Calculated properties

Rh$_{3}$Pr$_{2}$Ge (space group R$\bar{3}$m) by r2SCAN meta-GGA → volume of the unit cell (hexagonal axes, Z = 3) 338.0 Å³
ytterbium orthophosphate (space group I4$_{1}$/amd) by B3LYP → unit-cell volume (24 atoms) 285.6 Å³
InCuZr (space group P6$_{3}$mc) by HSE06 hybrid DFT → volume of the conventional unit cell (6 atoms) 114.4 Å³, volume per atom 19.06 Å³
WCa$_{2}$TeO$_{8}$ (space group I$\bar{4}$) by MACE-MPA-0 (machine-learned potential) → cell volume (24 atoms) 329.5 Å³
Zr4CAs4 (space group I4/mmm) by PET-OMAD-S (machine-learned potential) → conventional cell volume 462.4 Å³, number of formula units Z 2
CdAgSCl (space group P$\bar{4}$m2) by HSE06+D3 → unit-cell volume 188.5 Å³, number of atoms in the cell 8
Rh$_{5}$Ni$_{5}$Fe$_{2}$ (space group C2/m) by r2SCAN meta-GGA → conventional cell volume 298.1 Å³, number of atoms in the cell 24
Sn$_{4}$Mn$_{4}$La$_{3}$ (space group Immm) by r2SCAN meta-GGA (remark: not the ground state) → unit cell volume (Z = 2) 552.1 Å³
27R-carborundum (space group R3m) by DFT (PBEsol) → cell volume V (hexagonal axes) 558.1 Å³, number of formula units Z 27
CaZnIn (space group Pnma) by r2SCAN meta-GGA → unit cell volume 283.7 Å³, number of atoms in the cell 12
Zr2Ta3N5 (space group R-3m) by PET-OMat-S (machine-learned potential) → cell volume (hexagonal axes, 30 atoms) 339.2 Å³, volume per atom 11.31 Å³
wolframite-type zinc tungsten oxide by DFT (PBE) → volume of the conventional unit cell (12 atoms) 136.7 Å³, volume per atom 11.39 Å³
AlW$_{6}$Si (space group Pm$\bar{3}$) by SevenNet-l3i5 (machine-learned potential) → volume of the unit cell (Z = 1) 125.5 Å³, volume per atom 15.69 Å³
Y2MgTe4 (space group Fd-3m) by r2SCAN meta-GGA → unit-cell volume 1972 Å³, number of formula units Z 8
TaZrV2N4 (space group Pmm2) by DFT (PBEsol) → volume of the unit cell 79.54 Å³, number of atoms in the cell 8
Sc$_{2}$CsF$_{7}$ (space group Cmmm) by r2SCAN+rVV10 → volume of the conventional unit cell 293.6 Å³, number of formula units Z 2
ScAuSi (space group P-6m2) by r2SCAN meta-GGA → unit-cell volume (6 atoms) 106.0 Å³
Ti$_{2}$Sc$_{3}$C$_{5}$ (space group R$\bar{3}$m) by r2SCAN meta-GGA → volume of the unit cell (hexagonal axes) 352.5 Å³, number of formula units Z 3
pentacopper silicide (space group P$\bar{6}$2m) by r2SCAN meta-GGA → unit cell volume (Z = 1) 69.12 Å³
Al$_{2}$Si$_{2}$AsP (space group Cm) by r2SCAN+D3(BJ) → unit cell volume 504.5 Å³, number of formula units Z 4
Cu$_{6}$PtCo (space group P$\bar{6}$m2) by DFT (PBE) → cell volume (Z = 1) 98.99 Å³
Ta$_{2}$HfSiC$_{4}$ (space group P3m1) by PET-MAD-S 1.6 (machine-learned potential) → cell volume 108.6 Å³, number of atoms in the cell 8
HfLaN$_{2}$ (space group R$\bar{3}$m) by DFT-LDA → conventional cell volume (hexagonal axes) 163.9 Å³, number of formula units Z 3, volume per atom 13.65 Å³
Ta$_{4}$WC$_{5}$ (space group R3m) by r2SCAN meta-GGA → volume of the conventional unit cell (hexagonal axes, Z = 3) 398.7 Å³
ZnIr$_{2}$Ge$_{3}$ (space group Pn$\bar{3}$m) by r2SCAN meta-GGA → unit-cell volume 203.2 Å³, number of formula units Z 2
matlockite-type yttrium oxide chloride by PET-OMat-S+D3(BJ) (machine-learned potential) → conventional cell volume 99.42 Å³, number of atoms in the cell 6, volume per atom 16.57 Å³
GePb$_{3}$ (space group Pmmn) by MACE-MPA-0 (machine-learned potential) → unit cell volume (Z = 2) 300.2 Å³
YOHSe (space group P3m1) by r2SCAN+rVV10 → cell volume 58.76 Å³, number of atoms in the cell 4, volume per atom 14.69 Å³
Mg6GeO8 (space group Fm-3m) by r2SCAN meta-GGA → unit cell volume (60 atoms) 589.8 Å³
Tc$_{2}$Os$_{2}$Sr$_{3}$O$_{12}$ (space group Cm) by r2SCAN meta-GGA → unit cell volume 477.3 Å³, number of formula units Z 2
Ga$_{2}$CuW$_{4}$ (space group I4/mmm) by r2SCAN meta-GGA → unit cell volume 210.6 Å³, number of atoms in the cell 14
ZnRhP (space group Pnma) by r2SCAN meta-GGA → conventional cell volume (12 atoms) 170.6 Å³